DFT results

Fe2AlO4 spinel in Fd-3m by r²SCAN, with a whole hole => cross-section σ at the first oxygen K-edge NEXAFS peak with a full 1s hole 0.396 Mb, position of the first O K-edge XANES peak (full core hole) 532.9 eV, first inflection point of the O K-edge with a full core hole 530.3 eV, O K-edge XAS energy at maximum intensity, E_max (FCH) 540.4 eV